Calculated properties

According to dielectric-dependent PBE0, an a-Si₀.₉Mg₀.₁O₁.₉/silicon gate stack (remark: a learned potential made the glass; this method failed its lab check) has a calculated E_g of the dielectric of 8.867 eV.